Simulation summary

r2SCAN run on Mg8Pt2Cu [C2/m, #12] finished: ΔE_hull = 50 meV per atom, energy of cohesion = 3.06 eV atom⁻¹, density of states at the Fermi energy = 0.35 per eV per atom, bare Sommerfeld coefficient = 8.9 mJ/(mol K²), density = 5.29 g/cm3, heat of formation with spin-orbit effects included = -0.412 eV atom⁻¹
r2SCAN run on SrNi4C2 [Cmmm, #65] finished: ΔE_hull = 119 meV per atom, energy of cohesion = 5.08 eV atom⁻¹, density of states at the Fermi energy = 0.34 per eV per atom, bare Sommerfeld coefficient = 5.67 mJ/(mol K²), density = 6.71 g/cm3
r2SCAN run on Mg2CoAuN [P4/mmm, #123] finished: ΔE_hull = 143 meV per atom, energy of cohesion = 3.73 eV atom⁻¹, density of states at the Fermi energy = 0.24 per eV per atom, bare Sommerfeld coefficient = 2.85 mJ/(mol K²), density = 7.75 g/cm3, heat of formation with spin-orbit effects included = -0.466 eV atom⁻¹
r2SCAN run on Ca3Zn2As4 [C2/m, #12] finished: ΔE_hull = 20 meV per atom, energy of cohesion = 3.30 eV atom⁻¹, density of states at the Fermi energy = 0.11 per eV per atom, bare Sommerfeld coefficient = 2.25 mJ/(mol K²), density = 4.57 g/cm3
r2SCAN run on Sr2IrInN [P4/mmm, #123] finished: ΔE_hull = 84 meV per atom, energy of cohesion = 4.16 eV atom⁻¹, density of states at the Fermi energy = 0.59 per eV per atom, bare Sommerfeld coefficient = 7.00 mJ/(mol K²), density = 7.02 g/cm3, heat of formation with spin-orbit effects included = -0.575 eV atom⁻¹
r2SCAN run on CoRuZnSn [F-43m, #216] finished: ΔE_hull = 127 meV per atom, energy of cohesion = 3.94 eV atom⁻¹, density of states at the Fermi energy = 0.27 per eV per atom, bare Sommerfeld coefficient = 2.56 mJ/(mol K²), density = 9.99 g/cm3, heat of formation with spin-orbit effects included = -0.001 eV atom⁻¹
r2SCAN run on Ba3YTc2O9 [P63/mmc, #194] finished: ΔE_hull = 7 meV per atom, energy of cohesion = 5.95 eV atom⁻¹, density of states at the Fermi energy = 0.39 per eV per atom, bare Sommerfeld coefficient = 14.0 mJ/(mol K²), density = 6.37 g/cm3
r2SCAN run on La2HfPd9 [P4/mmm, #123] finished: ΔE_hull = 6 meV per atom, energy of cohesion = 5.10 eV atom⁻¹, density of states at the Fermi energy = 0.22 per eV per atom, bare Sommerfeld coefficient = 6.2 mJ/(mol K²), density = 11.13 g/cm3, heat of formation with spin-orbit effects included = -0.831 eV atom⁻¹
r2SCAN run on SrIr2In8 [Pbam, #55] finished: ΔE_hull = 0.0 meV per atom, energy of cohesion = 3.58 eV atom⁻¹, density of states at the Fermi energy = 0.18 per eV per atom, bare Sommerfeld coefficient = 4.7 mJ/(mol K²), density = 9.21 g/cm3, heat of formation with spin-orbit effects included = -0.374 eV atom⁻¹
r2SCAN run on Mg2ZnSi [Amm2, #38] finished: ΔE_hull = 105 meV per atom, energy of cohesion = 2.46 eV atom⁻¹, density of states at the Fermi energy = 0.25 per eV per atom, bare Sommerfeld coefficient = 2.40 mJ/(mol K²), density = 3.15 g/cm3
r2SCAN run on Ti3Ru2Ir [P4/mmm, #123] finished: ΔE_hull = 25 meV per atom, energy of cohesion = 6.49 eV atom⁻¹, density of states at the Fermi energy = 0.52 per eV per atom, bare Sommerfeld coefficient = 7.38 mJ/(mol K²), density = 10.23 g/cm3, heat of formation with spin-orbit effects included = -0.857 eV atom⁻¹
r2SCAN run on Ca2LaAu [Pnma, #62] finished: ΔE_hull = 47 meV per atom, energy of cohesion = 3.33 eV atom⁻¹, density of states at the Fermi energy = 0.89 per eV per atom, bare Sommerfeld coefficient = 8.36 mJ/(mol K²), density = 5.18 g/cm3, heat of formation with spin-orbit effects included = -0.465 eV atom⁻¹
r2SCAN+rVV10 run on SrHfSb2 [R-3m, #166] finished: ΔE_hull = 0.0 meV per atom, energy of cohesion = 4.48 eV atom⁻¹, density of states at the Fermi energy = 0.17 per eV per atom, bare Sommerfeld coefficient = 1.60 mJ/(mol K²), density = 7.14 g/cm3, heat of formation with spin-orbit effects included = -0.933 eV atom⁻¹
r2SCAN run on YTiNi [P4/nmm, #129] finished: ΔE_hull = 0.0 meV per atom, energy of cohesion = 4.79 eV atom⁻¹, density of states at the Fermi energy = 0.99 per eV per atom, bare Sommerfeld coefficient = 7.02 mJ/(mol K²), density = 5.59 g/cm3
r2SCAN+rVV10 run on RbIBr3 [Pmmn, #59] finished: ΔE_hull = 61 meV per atom, energy of cohesion = 2.17 eV atom⁻¹, density of states at the Fermi energy = 0.10 per eV per atom, bare Sommerfeld coefficient = 1.15 mJ/(mol K²), density = 4.12 g/cm3, heat of formation with spin-orbit effects included = -0.821 eV atom⁻¹
r2SCAN run on Ta2NbGa [P4/mmm, #123] finished: ΔE_hull = 88 meV per atom, energy of cohesion = 6.49 eV atom⁻¹, density of states at the Fermi energy = 0.41 per eV per atom, bare Sommerfeld coefficient = 3.84 mJ/(mol K²), density = 12.74 g/cm3, heat of formation with spin-orbit effects included = -0.198 eV atom⁻¹
r2SCAN+rVV10 run on Pd3PtSe8 [R-3m, #166] finished: ΔE_hull = 32 meV per atom, energy of cohesion = 3.74 eV atom⁻¹, density of states at the Fermi energy = 0.17 per eV per atom, bare Sommerfeld coefficient = 4.8 mJ/(mol K²), density = 7.17 g/cm3, heat of formation with spin-orbit effects included = -0.319 eV atom⁻¹
r2SCAN run on Pd2Pt6Cu [P-6m2, #187] finished: ΔE_hull = 68 meV per atom, energy of cohesion = 5.15 eV atom⁻¹, density of states at the Fermi energy = 1.12 per eV per atom, bare Sommerfeld coefficient = 23.67 mJ/(mol K²), density = 17.77 g/cm3, heat of formation with spin-orbit effects included = -0.018 eV atom⁻¹
r2SCAN run on Ni3Zn [I4/mmm, #139] finished: ΔE_hull = 20 meV per atom, energy of cohesion = 3.96 eV atom⁻¹, density of states at the Fermi energy = 0.78 per eV per atom, bare Sommerfeld coefficient = 7.32 mJ/(mol K²), density = 9.09 g/cm3
r2SCAN run on CaAg3 [P63/mmc, #194] finished: ΔE_hull = 60 meV per atom, energy of cohesion = 2.85 eV atom⁻¹, density of states at the Fermi energy = 0.34 per eV per atom, bare Sommerfeld coefficient = 3.24 mJ/(mol K²), density = 7.26 g/cm3
r2SCAN run on SrRuIrSi2 [I-4m2, #119] finished: ΔE_hull = 0.0 meV per atom, energy of cohesion = 5.78 eV atom⁻¹, density of states at the Fermi energy = 0.40 per eV per atom, bare Sommerfeld coefficient = 4.70 mJ/(mol K²), density = 8.03 g/cm3, heat of formation with spin-orbit effects included = -0.862 eV atom⁻¹
r2SCAN run on CoTi3S6 [P-31c, #163] finished: ΔE_hull = 0.0 meV per atom, energy of cohesion = 5.06 eV atom⁻¹, density of states at the Fermi energy = 0.38 per eV per atom, bare Sommerfeld coefficient = 9.0 mJ/(mol K²), density = 3.82 g/cm3 [measured: Co0.3333TiS2 (alloy): Sommerfeld coefficient 30 mJ/(mol K²)]
r2SCAN run on Ti7In5 [C2/m, #12] finished: ΔE_hull = 97 meV per atom, energy of cohesion = 3.88 eV atom⁻¹, density of states at the Fermi energy = 0.71 per eV per atom, bare Sommerfeld coefficient = 19.9 mJ/(mol K²), density = 6.55 g/cm3
r2SCAN run on Li4MnU3Se8 [R-3m, #166] finished: ΔE_hull = 8 meV per atom, energy of cohesion = 4.36 eV atom⁻¹, density of states at the Fermi energy = 0.19 per eV per atom, bare Sommerfeld coefficient = 7.2 mJ/(mol K²), density = 6.36 g/cm3, heat of formation with spin-orbit effects included = -1.469 eV atom⁻¹